Calculated properties

1. hcp cobalt: LDA (remark: doubtful) Fermi-surface average of vF 3.629 10⁵ m/s
2. LuCoC₂ [Amm2], under +1.5% shear between [001] and [010]: r2SCAN+SOC (remark: doubtful) Fermi-surface average of vF 2.520 10⁵ m/s